{"compound": "BiAlSe₃", "space_group": "Ama2, #40", "method": "r2SCAN shifted to the HSE06 gap + SOC", "calculated offset of the absorption onset above the band gap [eV]": 0.27, "direct absorption onset at α = 10 μm⁻¹ [eV]": 2.13, "optical absorption coefficient for vertical transitions at a wavelength of 589 nm [per μm]": 9.4, "photovoltaic efficiency limit of a 0.5 μm film from direct optical transitions [%]": 20.6}
{"compound": "CeGdS₃", "space_group": "Pnma, #62", "method": "r2SCAN shifted to the HSE06 gap", "calculated offset of the absorption onset above the band gap [eV]": 0.13, "direct absorption onset at α = 10 μm⁻¹ [eV]": 3.58, "optical absorption coefficient for vertical transitions at a wavelength of 589 nm [per μm]": 6.8, "photovoltaic efficiency limit of a 0.5 μm film from direct optical transitions [%]": 27.0}
{"compound": "BaMn8O16", "space_group": "P2/c", "method": "r2SCAN+U shifted to the HSE06 gap", "calculated offset of the absorption onset above the band gap [eV]": 0.01, "direct absorption onset at α = 10 μm⁻¹ [eV]": 1.75, "photovoltaic efficiency limit of a 0.5 μm film from direct optical transitions [%]": 29.5}
{"compound": "Li₃PuS₃", "space_group": "R3̄, #148", "method": "r2SCAN shifted to the HSE06 gap", "calculated offset of the absorption onset above the band gap [eV]": 0.20, "direct absorption onset at α = 10 μm⁻¹ [eV]": 4.12, "optical absorption coefficient for vertical transitions at a wavelength of 589 nm [per μm]": 0.00, "photovoltaic efficiency limit of a 0.5 μm film from direct optical transitions [%]": 10.3}
{"compound": "BaCaBiBr", "space_group": "R3̄m, #166", "method": "r2SCAN shifted to the HSE06 gap + SOC", "calculated offset of the absorption onset above the band gap [eV]": 0.18, "direct absorption onset at α = 10 μm⁻¹ [eV]": 2.43, "optical absorption coefficient for vertical transitions at a wavelength of 589 nm [per μm]": 0.00, "photovoltaic efficiency limit of a 0.5 μm film from direct optical transitions [%]": 16.9}
{"compound": "CsCl₂F", "space_group": "P4/mmm, #123", "method": "r2SCAN+rVV10 shifted to the HSE06 gap", "calculated offset of the absorption onset above the band gap [eV]": 0.42, "direct absorption onset at α = 10 μm⁻¹ [eV]": 4.57, "optical absorption coefficient for vertical transitions at a wavelength of 589 nm [per μm]": 0.00, "photovoltaic efficiency limit of a 0.5 μm film from direct optical transitions [%]": 0.0}
{"compound": "LiInSe₂", "space_group": "R3̄m, #166", "method": "r2SCAN shifted to the HSE06 gap", "calculated offset of the absorption onset above the band gap [eV]": 0.96, "direct absorption onset at α = 10 μm⁻¹ [eV]": 3.24, "optical absorption coefficient for vertical transitions at a wavelength of 589 nm [per μm]": 0.19, "photovoltaic efficiency limit of a 0.5 μm film from direct optical transitions [%]": 9.4}
{"compound": "Rb2NiPt2Se4", "space_group": "Fmmm", "method": "r2SCAN+rVV10 shifted to the HSE06 gap", "calculated offset of the absorption onset above the band gap [eV]": 0.18, "direct absorption onset at α = 10 μm⁻¹ [eV]": 2.81, "optical absorption coefficient for vertical transitions at a wavelength of 589 nm [per μm]": 4.0, "photovoltaic efficiency limit of a 0.5 μm film from direct optical transitions [%]": 24.3}
{"compound": "LaAlSe₂", "space_group": "Pm, #6", "method": "r2SCAN shifted to the HSE06 gap", "calculated offset of the absorption onset above the band gap [eV]": 0.70, "direct absorption onset at α = 10 μm⁻¹ [eV]": 1.61, "optical absorption coefficient for vertical transitions at a wavelength of 589 nm [per μm]": 34, "photovoltaic efficiency limit of a 0.5 μm film from direct optical transitions [%]": 11.2}
{"compound": "TlSb₃S₅", "space_group": "P2₁/c, #14", "method": "r2SCAN+rVV10 shifted to the HSE06 gap", "calculated offset of the absorption onset above the band gap [eV]": 0.09, "direct absorption onset at α = 10 μm⁻¹ [eV]": 2.41, "optical absorption coefficient for vertical transitions at a wavelength of 589 nm [per μm]": 0.00, "photovoltaic efficiency limit of a 0.5 μm film from direct optical transitions [%]": 17.8}
{"compound": "TaOBr₂", "space_group": "C2/m, #12", "method": "r2SCAN+rVV10 shifted to the HSE06 gap", "calculated offset of the absorption onset above the band gap [eV]": 0.38, "direct absorption onset at α = 10 μm⁻¹ [eV]": 3.55, "optical absorption coefficient for vertical transitions at a wavelength of 589 nm [per μm]": 0.47, "photovoltaic efficiency limit of a 0.5 μm film from direct optical transitions [%]": 8.3}
{"compound": "BaSrCu₂O₄", "space_group": "Amm2, #38", "method": "r2SCAN shifted to the HSE06 gap", "calculated offset of the absorption onset above the band gap [eV]": 0.15, "direct absorption onset at α = 10 μm⁻¹ [eV]": 3.29, "optical absorption coefficient for vertical transitions at a wavelength of 589 nm [per μm]": 0.00, "photovoltaic efficiency limit of a 0.5 μm film from direct optical transitions [%]": 2.4}
{"compound": "Rb₄PtP₂", "space_group": "R3̄m, #166", "method": "r2SCAN+rVV10 shifted to the HSE06 gap", "calculated offset of the absorption onset above the band gap [eV]": 0.08, "direct absorption onset at α = 10 μm⁻¹ [eV]": 1.41, "photovoltaic efficiency limit of a 0.5 μm film from direct optical transitions [%]": 25.8}
{"compound": "Cm3Re2O10", "space_group": "C2/m", "method": "r2SCAN shifted to the HSE06 gap", "calculated offset of the absorption onset above the band gap [eV]": 0.18, "direct absorption onset at α = 10 μm⁻¹ [eV]": 1.41, "optical absorption coefficient for vertical transitions at a wavelength of 589 nm [per μm]": 10, "photovoltaic efficiency limit of a 0.5 μm film from direct optical transitions [%]": 27.1}
{"compound": "Sn₄TeSe₃", "space_group": "Pm, #6", "method": "r2SCAN+rVV10 shifted to the HSE06 gap", "calculated offset of the absorption onset above the band gap [eV]": 0.40, "direct absorption onset at α = 10 μm⁻¹ [eV]": 1.69, "optical absorption coefficient for vertical transitions at a wavelength of 589 nm [per μm]": 40, "photovoltaic efficiency limit of a 0.5 μm film from direct optical transitions [%]": 19.5}
{"compound": "GdCrPoO6", "space_group": "P-31c", "method": "r2SCAN shifted to the HSE06 gap", "calculated offset of the absorption onset above the band gap [eV]": 0.13, "direct absorption onset at α = 10 μm⁻¹ [eV]": 2.27, "optical absorption coefficient for vertical transitions at a wavelength of 589 nm [per μm]": 2.2, "photovoltaic efficiency limit of a 0.5 μm film from direct optical transitions [%]": 17.6}